First-principles data

compound & symmetry & theory & remark & total spin moment [μB/formula unit] \\
\hline
Al1 Au3 Pt5 & C2/m & r²SCAN & - & 0.00 \\
B6 Hf1 Ta1 Y1 & P-6m2 & r²SCAN & - & 0.00 \\
Al1 C2 Ti2 & P-6m2 & r²SCAN & - & 0.00 \\
Al2 Fe1 O6 Ru1 & R3 & GGA-PBEsol & doubtful; another spin order may be lower & 3.25 \\
Ca3VO4 & Pm-3m & revPBE & - & 0.00 \\
cubic perovskite SrTaO3 & Pm-3m & HSE & - & 0.00 \\
lithium magnesium nitride (LiMgN) & P3m1 & r²SCAN & - & 0.00 \\
Ag5 Cu1 Ti4 & Amm2 & GGA-PBEsol & another spin order may be lower & 2.44 \\
C32H22CuN8O4S4 & P1 & LDA+U & - & 1.00 \\
Cs1 Hg2 I5 & R32 & r²SCAN+rVV10 & - & 0.00 \\
Au2 Ca1 Mn1 & Fm-3m & TM & another spin order may be lower & 4.38 \\
Mn1 O4 Pb3 & P6$_{3}$/m & r²SCAN+U+rVV10 & - & 0.00 \\
C1 Li6 S1 & P4/mmm & r²SCAN+rVV10 & - & 0.00 \\
Nb1 O4 Os1 & Pca2$_{1}$ & r²SCAN & - & 0.00 \\
F7 La1 Pb2 & P3m1 & HSE & - & 0.00 \\
As3 Ca2 Pd9 & C2/c & revTPSS & - & 0.00 \\
PtGeO3 & C2/c & r²SCAN & - & 0.00 \\
Cr1 O6 Os1 Sr2 & I4/m & GGA-PBE & - & 0.00 \\
Ag1 Al1 Te4 Zn2 & I-42m & r²SCAN+rVV10 & - & 0.00 \\
As1 Ba1 Cs3 I2 & P-6m2 & r²SCAN & - & 0.00 \\
Hf1 N1 Ta1 & P4/nmm & r²SCAN & - & 0.00 \\
Ce2 Co1 N1 Ni1 & P4/mmm & PBEsol+SOC & another spin order may be lower & 0.85 \\
Hf1 Mg2 N2 & P-3m1 & r²SCAN+rVV10 & - & 0.00 \\
Pd3 Rh1 & Pmmn & PBEsol+SOC & doubtful: the run may have ended in a false, metastable or unconverged electronic or spin state & 0.00 \\
Ge3 Mn1 Ni2 & Cmmm & r²SCAN & - & 0.00 \\
Be1 Ge1 Mo1 & Cmcm & r²SCAN & - & 0.00 \\
Cu1 La1 Si1 Ta1 & C2/m & r²SCAN & - & 0.00 \\
Ir1 Pt2 Ti1 & P4/nmm & r²SCAN & - & 0.00 \\
SnMoF6 & C2/m & r²SCAN+U & - & 2.0 \\
Li2MoGa4 & I4/mmm & r²SCAN & - & 0.00 \\
Ba4 Cu1 Hf2 O9 Sc1 Se1 & P4/nmm & r²SCAN & - & 0.00 \\
seifertite (SiO2) & Pbcn & r²SCAN0 & - & 0.00 \\